When Y8ZnAs3Te4 (R-3m) is calculated with r²SCAN+rVV10, the plasma energy is 2.41 eV, the rms electron group velocity at E$_F$ is 5.25 ×10⁵ m/s, the ρλ is 45.7 ×10⁻¹⁶ Ω m², the ħω_p,min is 2.40 eV, the largest principal plasma frequency is 2.41 eV and the ρλ along the most favorable axis is 44.3 ×10⁻¹⁶ Ω m².
We ran r²SCAN+U on olivine-type CaMnGeO$_4$ and found that its effective electron mass in the c direction is 0.40 mₑ, its effective electron mass in the b direction is 0.44 mₑ and its electron effective mass along [100] is 0.46 mₑ.
We ran r²SCAN on the (0001) surface of ZnMn4O8 (R-3m) (ending in 4 O over 4 Mn) and found that its work function is 6.61 eV.
We ran r²SCAN+U+rVV10 on RbCdVBr6 (C2) and found that its occupation n_4p per Br atom is 5.5 and its occupied Br 4p band centre relative to the VBM is -1.66 eV.
We ran HSE06 on the point defect V$_{Pd}$ in BaDy$_2$PdO$_5$ (P4/mbm, #127) (remark: 4f levels left out) and found that its (2−/0) transition level above the valence band is 0.87 eV and its (2−/0) transition level below the conduction band is 3.02 eV.
When V6AlSb (Pm-3) is calculated with MACE-MPA-0 (machine-learned potential), the formation enthalpy is -0.14 eV atom⁻¹.
We ran r²SCAN+rVV10 on Ba$_2$AlTiTe$_5$ (Cmc2$_1$, #36) and found that its energy above the hull (EAH) is 35 meV per atom, its cohesive energy of the solid is 4.17 eV atom⁻¹, its density is 5.42 g cm⁻³ and its ΔE$_f$ with SOC is -1.315 eV atom⁻¹.
We ran r²SCAN on the (100) surface plane of potassium peroxodisulfate (P$\bar{1}$, #2) (terminated by K over O, from the bulk band edges) and found that its valence band maximum below the vacuum level is 6.96 eV.
When the point defect Cl$_{S}$ in strontium thioaluminate (Fddd, #70) (32h position, fractional coordinates 0.0, 0.25, 0.67) is calculated with r²SCAN with HSE06 band edges, the number of unpaired electrons in the +1 charge state is 0.00, the number of unpaired electrons in the -1 charge state is 0.00 and the number of unpaired electrons in the -2 charge state is 1.
We ran HSE06 on CaAl$_2$Si$_2$O$_7$(OH)$_2$·H$_2$O (Pnma, #62) and found that its theoretical bandgap energy is 7.11 eV.
When CaMgPtIn (Amm2, #38) is calculated with r²SCAN, the second-order elastic constant C$_{11}$ is 101 GPa, the second-order elastic constant C$_{12}$ is 62.4 GPa, the second-order elastic constant C$_{13}$ is 40.5 GPa, the second-order elastic constant C$_{22}$ is 92.9 GPa, the second-order elastic constant C$_{23}$ is 44.1 GPa and the second-order elastic constant C$_{33}$ is 90.2 GPa.
When SrAgAs (P6$_3$/mmc, #194) is calculated with r²SCAN+rVV10, the density is 6.12 g cm⁻³, the energy above the convex hull of competing phases is -61 meV per atom and the cohesive energy of the solid is 3.64 eV atom⁻¹.
We ran r²SCAN on Zn$_2$Ga$_4$Al$_5$ (P$\bar{1}$, #2) and found that its first-neighbor distance r(Ga–Ga) is 2.63 Å, its d$_{NN}$(Zn–Ga) is 2.67 Å, its d$_{NN}$(Zn–Al) is 2.68 Å and its d$_{NN}$(Ga–Al) is 2.73 Å.
We ran r²SCAN+rVV10 on Ba$_6$Te$_5$S (C2/m, #12) (temp. 300 K) and found that its κ$_{ph}$ is 3.2 W/mK, its lattice thermal conductivity without isotope scattering is 3.2 W/mK, its lattice thermal conductivity at a grain size of 100 nm is 2.2 W/mK, its lattice contribution to the thermal diffusivity is 3.2 mm²/s, its volumetric heat capacity at constant volume is 0.99 MJ/(m³ K) and its anharmonic phonon line width in % of frequency (heat-capacity-weighted average) is 1.8.
We ran r²SCAN on Sc$_3$ZnAl$_3$Ge$_2$ (P$\bar{6}$2m, #189) and found that its modulus of the zinc nuclear quadrupole coupling e²Qq/h is 5.83 MHz, its highest NQR transition frequency for Zn is 1.75 MHz, its zz component of the Al electric-field-gradient tensor in its principal axis system is 0.46 ×10²¹ V/m², its Al quadrupolar asymmetry parameter η$_Q$ is 0.44, its modulus of the aluminum nuclear quadrupole coupling e²Qq/h is 1.64 MHz and its highest NQR transition frequency for Al is 0.474 MHz.
We ran r²SCAN+rVV10 shifted to the HSE06 gap on C4H9Br3FMnN (P21) and found that its photon energy hν at the 1 per micron onset of direct absorption is 5.07 eV, its theoretical optical absorption onset relative to E$_g$ is 0.02 eV, its photon energy hν at the 10 per micron onset of direct absorption is 5.19 eV, its coefficient of direct absorption for 589 nm light is 0.00 per μm and its photovoltaic efficiency limit of a 0.5 μm film from direct optical transitions is 0.0 %.
We ran r²SCAN on YMn2CP (Cmcm) and found that its net magnetization is 0.00 Bohr magnetons per atom.
We ran r²SCAN on YMg$_4$Cu (Pmma, #51) and found that its bare conduction-electron plasma energy E$_p$ is 3.99 eV, its minimum unscreened plasma energy over polarizations is 3.15 eV, its lowest-energy plasmon is 11.15 eV, its −ε′/ε″ (633 nm) is 0.86, its solar absorptance of an opaque sample is 28 % and its VLT (10 nm film) is 25 %.
We ran r²SCAN+rVV10 on bcc W (110)/cubic SrTiO$_3$ (110) (remark: this method failed a lab check: work of separation) and found that its work of separation (WoS) is 2.00 J m⁻².
When YBO$_2$Te (Cmc2$_1$, #36) is calculated with r²SCAN, the maximum longitudinal piezoelectric modulus e is 0.07 C/m2, the effective d$_{33}$ along the optimum direction is 0.3 pC/N, the largest shear piezoelectric modulus d is 1.2 pC/N, the magnitude of the hydrostatic piezoelectric coefficient d$_h$ is 0.8 pC/N, the effective g$_{33}$ along the optimum direction is 3.5 mV m/N and the largest squared thickness coupling factor is 0.0 %.
When strontium metaniobate (P2$_1$/c, #14) is calculated with r²SCAN shifted to the HSE06 gap, the photon energy hν at the 1 per micron onset of direct absorption is 4.79 eV, the theoretical optical absorption onset relative to E$_g$ is 0.26 eV, the photon energy hν at the 10 per micron onset of direct absorption is 5.00 eV, the coefficient of direct absorption for 589 nm light is 0.00 per μm and the photovoltaic efficiency limit of a 0.5 μm film from direct optical transitions is 0.0 %.
We ran r²SCAN on ZnScF$_5$ (C2/c, #15) and found that its electron effective mass for density of states calculations is 0.76 mₑ, its conduction-band effective DOS at room temperature is 1.7e+19 cm⁻³, its CB1–CB2 separation is 0.25 eV, its effective mass of holes is 2.7 mₑ, its m*$_{DOS}$,h is 3.4 mₑ and its valence band effective density of states N$_v$ at room temperature is 1.5e+20 cm⁻³.
We ran r²SCAN+rVV10 on PtC$_2$N$_2$H$_8$Cl$_2$ (P$\bar{1}$, #2) and found that its energy above the hull (EAH) is 158 meV per atom, its cohesive energy of the solid is 3.90 eV atom⁻¹, its density is 3.61 g cm⁻³ and its ΔE$_f$ with SOC is -0.403 eV atom⁻¹.
When Pr$_2$Ir$_3$Ge$_5$ (Ibam, #72) is calculated with r²SCAN, the real relative permittivity (n² − k²) at 633 nm is 6.0 and the imaginary part of the dielectric constant at a wavelength of 633 nm is 15.